DFT results

intermetallic CoNi9Rh2 [P4/mmm, tetragonal] was studied in DFT (r2SCAN), where its normalized volume derivative of the magnetic moment, (V/M)(dM/dV) equals 0.85 and its bulk modulus −V(∂P/∂V) equals 218 GPa.

Mn8Ge (manganese germanide) [Fmmm, orthorhombic] was studied in DFT (r2SCAN), where its normalized volume derivative of the magnetic moment, (V/M)(dM/dV) equals 0.62 and its bulk modulus −V(∂P/∂V) equals 81.3 GPa.